KZn4(BO3)3 in P2/c was studied in r2SCAN0, where its unit cell volume (34 atoms) equals 426.7 Å³ and its volume per atom equals 12.55 Å³.